Simulation summary

Within r2SCAN+rVV10, Cs2MgSnTe4 (space group I-42m) is found to have a magnetic moment per formula unit of 0.00 μB.

tetragonal Li2CaSc3Al4 intermetallic (space group P4/mmm, No. 123) was studied in DFT (r2SCAN), where its magnetic moment per formula unit equals 0.00 μB.

Within DFT (PBEsol), monoclinic LiCrSSe (space group Cm, No. 8) is found to have a magnetic moment per formula unit of 0.00 μB.

Within DFT (PBE), orthorhombic copper iron tin sulphide (space group Fmm2, No. 42) is found to have a magnetic moment per formula unit of 0.00 μB.

Within DFT (r2SCAN), rhombohedral Co3PtAl4 intermetallic (space group R-3m, No. 166) is found to have a magnetic moment per formula unit of 0.00 μB.

Within r2SCAN+rVV10, rhombohedral Tl2PbW2O8 (thallium lead tungsten oxide) (space group R-3m, No. 166) is found to have a magnetic moment per formula unit of 0.00 μB.

Within DFT (PBEsol), orthorhombic dititanium trioxide (space group Pbcn, No. 60) is found to have a magnetic moment per formula unit of 0.00 μB.

K2NiF4-type La2NiO4 was studied in rMS-RPBEl (remark: not the ground state), where its magnetic moment per formula unit equals 1.93 μB.

Within DFT (PBEsol), hexagonal niobium(IV) selenide (space group P6_3/mmc, No. 194) is found to have a magnetic moment per formula unit of 0.00 μB.

KLuO2 (space group P63/mmc) was studied in r2SCAN+rVV10, where its magnetic moment per formula unit equals 0.00 μB.

Within DFT (r2SCAN), ThAgAsO (space group Cmme) is found to have a magnetic moment per formula unit of 0.00 μB.

Within DFT (r2SCAN), tetragonal ThPd2Ge2 (thorium palladium germanide) (space group I4/mmm, No. 139) is found to have a magnetic moment per formula unit of 0.00 μB.